DFT results

[r²SCAN] ScPS4 (space group P-1): electronic contribution to the dielectric constant = 5.50
[r²SCAN] terbium bismuth telluride TbBiTe₃ (space group R3m, No. 160): electronic contribution to the dielectric constant = 13.35